At the r2SCAN meta-GGA level, intermetallic Ti3Ir (Fm-3m) shows a plasma frequency of 2.72 eV, a Fermi velocity v_F (rms) of 2.76 ×10⁵ m/s and an interconnect figure of merit ρλ of 20.8 ×10⁻¹⁶ Ω m².
According to r2SCAN meta-GGA, Pd2PtSi (Fmmm) has a plasma frequency of 2.87 eV, a Fermi velocity v_F (rms) of 4.83 ×10⁵ m/s, an interconnect figure of merit ρλ of 30.3 ×10⁻¹⁶ Ω m², a minimum plasma frequency of 2.66 eV, an ω_p,max of 3.09 eV and a resistivity–mean free path product along the best axis of 25.4 ×10⁻¹⁶ Ω m².
According to r2SCAN meta-GGA, the calcium rhodium germanide CaRh4Ge6 (I-42m) has a plasma frequency of 2.90 eV, a Fermi velocity v_F (rms) of 5.99 ×10⁵ m/s, an interconnect figure of merit ρλ of 36.8 ×10⁻¹⁶ Ω m², a minimum plasma frequency of 1.41 eV, an ω_p,max of 3.41 eV and a resistivity–mean free path product along the best axis of 27.2 ×10⁻¹⁶ Ω m².
According to r2SCAN+rVV10, the scandium tin telluride Sc4SnTe4 (C2/m) has a plasma frequency of 1.53 eV, a Fermi velocity v_F (rms) of 4.38 ×10⁵ m/s, an interconnect figure of merit ρλ of 93.7 ×10⁻¹⁶ Ω m², a minimum plasma frequency of 1.38 eV, an ω_p,max of 1.72 eV and a resistivity–mean free path product along the best axis of 76.8 ×10⁻¹⁶ Ω m².